DFT results

Calculations on Pt3 Rh1 Sn4 Sr2 (P-4m2, No. 115) with r²SCAN yield a density of states at the Fermi level with spin-orbit coupling of 0.56 per eV per atom.

With r²SCAN+rVV10, we obtain for Mn1 Rb2 Te2 (Ibam, No. 72) a conduction-band effective mass along c of 2.2 m_0, a me* along a of 2.9 m_0 and an electron effective mass along b of 5.5 m_0.

With r²SCAN+rVV10 with HSE06 band edges, we obtain for the trigonal BaMg2As2(0001)/hexagonal MoTe2(0001) interface, fit 2 a hole barrier from BaMg2As2 into MoTe2 of 0.535 eV and an electron barrier from MoTe2 into BaMg2As2 of 0.900 eV.

Calculations on the 119Sn Mössbauer spectrum of Ir1 Pd2 Sc4 Sn1 (R-3m, No. 166) with r²SCAN yield an isomeric shift of Sn referred to CaSnO3 or SnO2 of 1.83 mm/s, a quadrupole splitting ΔEQ of Sn of 0.23 mm/s, a zz component of the Sn electric-field-gradient tensor in its principal axis system of -2.81 ×10²¹ V/m² and an asymmetry parameter of the electric field gradient at Sn of 0.00.